{"compound": "orthorhombic Zr₄W₃Re₅ intermetallic", "space_group": "Amm2", "method": "r²SCAN", "volume of the conventional unit cell [Å³]": 428.2, "number of formula units Z": 2}
{"compound": "FrCuO", "space_group": "Cmcm", "method": "GGA-PBEsol", "volume of the conventional unit cell [Å³]": 315.2, "number of formula units Z": 4, "volume per atom [Å³]": 26.27}